With r²SCAN+rVV10, we obtain for C22H27Cl2NSn [C2] an energy above the convex hull of 161 meV/atom, a crystal binding energy relative to isolated atoms of 4.69 eV/atom, a ρ of 1.57 g/cm^3 and a formation enthalpy with spin-orbit coupling of -0.093 eV/atom.